First-principles data

Mn(SeO3)2 [P21/c]
functional: r2SCAN
unit cell volume: 251.3 Å³
number of formula units Z: 2
volume per atom: 13.96 Å³

monoclinic Cd$_{2}$Si$_{2}$SbPAs$_{2}$ [C2]
functional: PBEsol
unit-cell volume: 388.5 Å³
number of formula units Z: 2

CsLaHf2O6 [Amm2]
functional: r2SCAN
unit cell volume: 287.3 Å³
number of formula units Z: 2

tetragonal Ca$_{4}$Sr$_{4}$SiGe$_{3}$ [I4mm]
functional: r2SCAN
volume of the unit cell (24 atoms): 758.3 Å³